First-principles data

Task: estimate the r2SCAN result for Ba3HfO5 in I-42m.
Answer: net magnetic moment 0.00 μB per formula unit

Task: estimate the HSE06 result for H4NiO2Br2 in C2/m (remark: another spin order may be lower).
Answer: net magnetic moment 2.00 μB per formula unit

Q: What does r2SCAN+rVV10 give for Th2Mo in I4/mcm?
A: The net magnetic moment is 0.00 μB per formula unit.

Q: What does r2SCAN+rVV10 give for GaTaO4 (gallium tantalate) in C2/m?
A: The net magnetic moment is 0.00 μB per formula unit.

Q: What does r2SCAN give for Fe6GaAl in Cmmm?
A: The net magnetic moment is 14.47 μB per formula unit.

Task: estimate the PBEsol result for Ta7Co in I4/mmm.
Answer: net magnetic moment 0.35 μB per formula unit

Task: estimate the r2SCAN result for MnRhSi in Pnma (remark: the magnetic order is undecided).
Answer: net magnetic moment 3.8 μB per formula unit

Task: estimate the PBE0 result for goethite (HFeO2) in Pnma.
Answer: net magnetic moment 0.00 μB per formula unit